Calculated properties

NbFeB in P-62m / r2SCAN / cell volume V (9 atoms): 99.99 Å³
GaTaF6 in R-3 / r2SCAN / volume of the unit cell (hexagonal axes): 425.0 Å³ / number of atoms in the cell: 24
zinc-blende GaAs in F-43m / r2SCAN / cell volume V: 181.9 Å³ / number of atoms in the cell: 8
ordered Ba0.5Sr1.5InGaO5 in P1 / MACE-MPA-0 (machine-learned potential) / unit-cell volume: 278.9 Å³ / number of atoms in the cell: 18 / volume per atom: 15.49 Å³
NbRu2Pt in P4/mmm / LAK / unit-cell volume (Z = 1): 61.89 Å³
SnPbSe2 in P4/mmm / LDA / volume of the conventional unit cell (Z = 1): 105.1 Å³
KScTe2 in R-3m / r2SCAN+D3(BJ)-ATM / unit-cell volume (hexagonal axes, 12 atoms): 383.5 Å³
RbLiNb2Se4 in P-3m1 / r2SCAN+rVV10 / cell volume (8 atoms): 166.1 Å³
Zr3TiS8 in I-42m / PBEsol / cell volume V: 476.8 Å³ / number of formula units Z: 2
ordered W0.5Mo0.5SSe in Cm / PET-OMAD-S+D3(BJ) (machine-learned potential) / volume of the unit cell: 421.1 Å³ / number of atoms in the cell: 24
AuAsS2 in P-1 / r2SCAN / cell volume (8 atoms): 201.2 Å³
K2MnI6 in P21/c / r2SCAN+rVV10 / unit cell volume: 668.9 Å³ / number of formula units Z: 2
ordered Sn0.25Si0.75 in R-3m / GFN1-xTB (tight binding) / unit-cell volume (hexagonal axes, 24 atoms): 579.1 Å³
Mg3Ag2Ga4Al2 in P-3m1 / r2SCAN / cell volume (Z = 1): 206.2 Å³ / volume per atom: 18.75 Å³
Cr3SnGe2 in P6/mmm / TM / conventional cell volume (Z = 1): 93.74 Å³
TiAgZnCd in P4mm / LAK / unit-cell volume: 73.43 Å³ / number of atoms in the cell: 4
Ga4PAs2Sb in Cm / r2SCAN / conventional cell volume (16 atoms): 376.4 Å³ / volume per atom: 23.53 Å³
V3C in Cmcm / r2SCAN / cell volume V: 171.5 Å³ / number of formula units Z: 4 / volume per atom: 10.72 Å³
Ni2In5Sn in Amm2 / r2SCAN / unit cell volume (16 atoms): 338.7 Å³ / volume per atom: 21.17 Å³
ErSc3In2N6 in P3m1 / SOGGA (remark: doubtful: the cell isn't fully relaxed) / unit cell volume: 143.8 Å³ / number of formula units Z: 1
CaMgAl4O8 in P2_1/m / HSE06 / volume of the conventional unit cell: 250.6 Å³ / number of formula units Z: 2
NbSSe in P6_3mc / PBE+D3(BJ) / unit cell volume (6 atoms): 116.4 Å³
ordered In0.5Al0.5GaO3 in Cm / r2SCAN / unit cell volume (20 atoms): 220.8 Å³ / volume per atom: 11.04 Å³
SnPtTe2S2 in P-1 / r2SCAN+rVV10 / volume of the conventional unit cell (12 atoms): 302.5 Å³ / volume per atom: 25.21 Å³
Ba4Pd4Li3AgZn4 in R3m / PBEsol / cell volume (hexagonal axes): 1133 Å³ / number of atoms in the cell: 48 / volume per atom: 23.61 Å³
ZrRuC in P-62m / PBE / volume of the unit cell: 114.7 Å³ / number of formula units Z: 3
Sr7Cu16SnO24 in Pmm2 / r2SCAN+U / volume of the unit cell (Z = 1): 641.3 Å³ / volume per atom: 13.36 Å³
NiSi4P3 in R3m / r2SCAN / volume of the conventional unit cell (hexagonal axes, 24 atoms): 426.7 Å³
Cu3Ge in Cmcm / r2SCAN / conventional cell volume (Z = 8): 395.8 Å³
ZrV2O7 in Pa-3 / r2SCAN / conventional cell volume (Z = 4): 708.4 Å³ / volume per atom: 17.71 Å³
Ba2SbTaO6 in P4/mmm / PBEsol / unit cell volume (Z = 1): 149.2 Å³ / volume per atom: 14.92 Å³
SiGe in I-4m2 / PBE / unit cell volume: 69.67 Å³ / number of formula units Z: 2